First-principles data

We ran r2SCAN on Sr2LaPtO6 in Fm-3m and found that its ħω_p is 1.86 eV, its √⟨v_F²⟩ is 2.36 ×10⁵ m/s, its electrical resistivity times electron MFP is 35.0 ×10⁻¹⁶ Ω m² and its spin polarization P of the electric current is -99 %.
When tetragonal HfNiBC in P4/nmm, No. 129 is calculated with r2SCAN, the ħω_p is 4.77 eV, the √⟨v_F²⟩ is 4.17 ×10⁵ m/s, the electrical resistivity times electron MFP is 10.1 ×10⁻¹⁶ Ω m², the lowest free-carrier plasma energy is 4.10 eV, the largest intraband plasma frequency is 5.87 eV and the resistivity–mean free path product along the best axis is 7.18 ×10⁻¹⁶ Ω m².
When tetragonal TiRh₆Ge in P4/mmm, No. 123 is calculated with r2SCAN, the ħω_p is 4.35 eV, the √⟨v_F²⟩ is 4.37 ×10⁵ m/s, the electrical resistivity times electron MFP is 12.5 ×10⁻¹⁶ Ω m², the lowest free-carrier plasma energy is 4.17 eV, the largest intraband plasma frequency is 4.67 eV and the resistivity–mean free path product along the best axis is 11.0 ×10⁻¹⁶ Ω m².
When orthorhombic ZrP₂ in Pnma, No. 62 is calculated with r2SCAN, the ħω_p is 2.25 eV, the √⟨v_F²⟩ is 5.21 ×10⁵ m/s, the electrical resistivity times electron MFP is 54.0 ×10⁻¹⁶ Ω m², the lowest free-carrier plasma energy is 1.58 eV, the largest intraband plasma frequency is 2.59 eV and the resistivity–mean free path product along the best axis is 39.1 ×10⁻¹⁶ Ω m².
We ran r2SCAN on monoclinic MnPd₄Pt in P2/m, No. 10 and found that its ħω_p is 4.16 eV, its √⟨v_F²⟩ is 2.85 ×10⁵ m/s, its electrical resistivity times electron MFP is 10.0 ×10⁻¹⁶ Ω m², its lowest free-carrier plasma energy is 3.52 eV, its largest intraband plasma frequency is 4.45 eV and its resistivity–mean free path product along the best axis is 8.51 ×10⁻¹⁶ Ω m².
When HfPd14In in P4/mmm is calculated with r2SCAN, the ħω_p is 4.05 eV, the √⟨v_F²⟩ is 3.32 ×10⁵ m/s, the electrical resistivity times electron MFP is 11.9 ×10⁻¹⁶ Ω m², the lowest free-carrier plasma energy is 3.62 eV, the largest intraband plasma frequency is 4.25 eV and the resistivity–mean free path product along the best axis is 11.2 ×10⁻¹⁶ Ω m².
When monoclinic Ba₂SrSn₂As₄ in C2/m, No. 12 is calculated with r²SCAN+rVV10, the ħω_p is 2.91 eV, the √⟨v_F²⟩ is 9.04 ×10⁵ m/s, the electrical resistivity times electron MFP is 52.9 ×10⁻¹⁶ Ω m², the lowest free-carrier plasma energy is 0.29 eV, the largest intraband plasma frequency is 4.90 eV and the resistivity–mean free path product along the best axis is 18.7 ×10⁻¹⁶ Ω m².
When orthorhombic Sc₂Rh₃Pd₃ in Pmmm, No. 47 is calculated with r2SCAN, the ħω_p is 4.62 eV, the √⟨v_F²⟩ is 3.77 ×10⁵ m/s, the electrical resistivity times electron MFP is 9.49 ×10⁻¹⁶ Ω m², the lowest free-carrier plasma energy is 3.75 eV, the largest intraband plasma frequency is 5.07 eV and the resistivity–mean free path product along the best axis is 7.64 ×10⁻¹⁶ Ω m².
We ran r2SCAN on Y4CoNi3 in Pmm2 and found that its ħω_p is 2.74 eV, its √⟨v_F²⟩ is 2.79 ×10⁵ m/s, its electrical resistivity times electron MFP is 20.7 ×10⁻¹⁶ Ω m², its lowest free-carrier plasma energy is 1.37 eV, its largest intraband plasma frequency is 3.28 eV and its resistivity–mean free path product along the best axis is 14.6 ×10⁻¹⁶ Ω m².
When orthorhombic Y₄InSnN in Cmcm, No. 63 is calculated with r2SCAN, the ħω_p is 1.09 eV, the √⟨v_F²⟩ is 3.42 ×10⁵ m/s, the electrical resistivity times electron MFP is 156 ×10⁻¹⁶ Ω m², the lowest free-carrier plasma energy is 0.95 eV, the largest intraband plasma frequency is 1.32 eV and the resistivity–mean free path product along the best axis is 121 ×10⁻¹⁶ Ω m².
We ran r2SCAN on Ti4C2P in Cmcm and found that its ħω_p is 2.74 eV, its √⟨v_F²⟩ is 3.10 ×10⁵ m/s, its electrical resistivity times electron MFP is 21.6 ×10⁻¹⁶ Ω m², its lowest free-carrier plasma energy is 2.29 eV, its largest intraband plasma frequency is 3.31 eV and its resistivity–mean free path product along the best axis is 15.0 ×10⁻¹⁶ Ω m².
When MnZr2TiS6 in R3 is calculated with r2SCAN, the ħω_p is 0.71 eV, the √⟨v_F²⟩ is 1.51 ×10⁵ m/s, the electrical resistivity times electron MFP is 160 ×10⁻¹⁶ Ω m², the lowest free-carrier plasma energy is 0.67 eV, the largest intraband plasma frequency is 0.73 eV and the resistivity–mean free path product along the best axis is 156 ×10⁻¹⁶ Ω m².
When orthorhombic La₆PtAg₅ in Cmmm, No. 65 is calculated with r2SCAN, the ħω_p is 3.80 eV, the √⟨v_F²⟩ is 4.42 ×10⁵ m/s, the electrical resistivity times electron MFP is 15.9 ×10⁻¹⁶ Ω m², the lowest free-carrier plasma energy is 3.36 eV, the largest intraband plasma frequency is 4.18 eV and the resistivity–mean free path product along the best axis is 13.1 ×10⁻¹⁶ Ω m².
When tetragonal Sr₂Pt₃Zn₄Ga in P4̄m2, No. 115 is calculated with r2SCAN, the ħω_p is 4.73 eV, the √⟨v_F²⟩ is 6.44 ×10⁵ m/s, the electrical resistivity times electron MFP is 15.1 ×10⁻¹⁶ Ω m², the lowest free-carrier plasma energy is 3.90 eV, the largest intraband plasma frequency is 5.09 eV and the resistivity–mean free path product along the best axis is 12.9 ×10⁻¹⁶ Ω m².
We ran r2SCAN on monoclinic La₃Zn₄Ge₄ in C2/m, No. 12 and found that its ħω_p is 2.82 eV, its √⟨v_F²⟩ is 4.93 ×10⁵ m/s, its electrical resistivity times electron MFP is 32.4 ×10⁻¹⁶ Ω m², its lowest free-carrier plasma energy is 2.17 eV, its largest intraband plasma frequency is 3.43 eV and its resistivity–mean free path product along the best axis is 22.8 ×10⁻¹⁶ Ω m².
We ran r2SCAN on tetragonal MnFePd₆ in P4/mmm, No. 123 and found that its ħω_p is 5.50 eV, its √⟨v_F²⟩ is 5.14 ×10⁵ m/s, its electrical resistivity times electron MFP is 10.7 ×10⁻¹⁶ Ω m², its lowest free-carrier plasma energy is 5.45 eV, its largest intraband plasma frequency is 5.53 eV and its resistivity–mean free path product along the best axis is 10.4 ×10⁻¹⁶ Ω m².
We ran r2SCAN on Sr2ScPt4Sn3 in P-4m2 and found that its ħω_p is 3.40 eV, its √⟨v_F²⟩ is 4.67 ×10⁵ m/s, its electrical resistivity times electron MFP is 21.4 ×10⁻¹⁶ Ω m², its lowest free-carrier plasma energy is 2.14 eV, its largest intraband plasma frequency is 3.88 eV and its resistivity–mean free path product along the best axis is 16.6 ×10⁻¹⁶ Ω m².
When orthorhombic Sc₅Ir₆In in Immm, No. 71 is calculated with r2SCAN, the ħω_p is 2.09 eV, the √⟨v_F²⟩ is 5.07 ×10⁵ m/s, the electrical resistivity times electron MFP is 62.1 ×10⁻¹⁶ Ω m², the lowest free-carrier plasma energy is 1.92 eV, the largest intraband plasma frequency is 2.19 eV and the resistivity–mean free path product along the best axis is 60.0 ×10⁻¹⁶ Ω m².
When tetragonal Zr₂IrGa₂ in P4/mnc, No. 128 is calculated with r2SCAN, the ħω_p is 1.46 eV, the √⟨v_F²⟩ is 2.95 ×10⁵ m/s, the electrical resistivity times electron MFP is 77.9 ×10⁻¹⁶ Ω m², the lowest free-carrier plasma energy is 1.32 eV, the largest intraband plasma frequency is 1.71 eV and the resistivity–mean free path product along the best axis is 65.1 ×10⁻¹⁶ Ω m².
We ran r2SCAN on orthorhombic Hf₃NiIr₂Zn₂Al in Amm2, No. 38 and found that its ħω_p is 3.10 eV, its √⟨v_F²⟩ is 3.48 ×10⁵ m/s, its electrical resistivity times electron MFP is 19.9 ×10⁻¹⁶ Ω m², its lowest free-carrier plasma energy is 2.44 eV, its largest intraband plasma frequency is 4.04 eV and its resistivity–mean free path product along the best axis is 13.0 ×10⁻¹⁶ Ω m².
We ran r2SCAN on monoclinic Ti₄Ni₃Rh₂ in C2/m, No. 12 and found that its ħω_p is 2.66 eV, its √⟨v_F²⟩ is 2.13 ×10⁵ m/s, its electrical resistivity times electron MFP is 16.9 ×10⁻¹⁶ Ω m², its lowest free-carrier plasma energy is 2.33 eV, its largest intraband plasma frequency is 3.09 eV and its resistivity–mean free path product along the best axis is 12.7 ×10⁻¹⁶ Ω m².
We ran r2SCAN on monoclinic Zr₃Zn₂ in C2/m, No. 12 and found that its ħω_p is 2.01 eV, its √⟨v_F²⟩ is 2.26 ×10⁵ m/s, its electrical resistivity times electron MFP is 29.4 ×10⁻¹⁶ Ω m², its lowest free-carrier plasma energy is 1.79 eV, its largest intraband plasma frequency is 2.26 eV and its resistivity–mean free path product along the best axis is 24.5 ×10⁻¹⁶ Ω m².
When tetragonal LaCo₂SiP in I4mm, No. 107 is calculated with r2SCAN, the ħω_p is 4.05 eV, the √⟨v_F²⟩ is 4.50 ×10⁵ m/s, the electrical resistivity times electron MFP is 14.4 ×10⁻¹⁶ Ω m², the lowest free-carrier plasma energy is 3.58 eV, the largest intraband plasma frequency is 4.85 eV and the resistivity–mean free path product along the best axis is 10.6 ×10⁻¹⁶ Ω m².
When Ra3PI2 in C2/m is calculated with r²SCAN+rVV10, the ħω_p is 2.62 eV, the √⟨v_F²⟩ is 5.09 ×10⁵ m/s, the electrical resistivity times electron MFP is 37.8 ×10⁻¹⁶ Ω m², the lowest free-carrier plasma energy is 2.46 eV, the largest intraband plasma frequency is 2.73 eV and the resistivity–mean free path product along the best axis is 35.8 ×10⁻¹⁶ Ω m².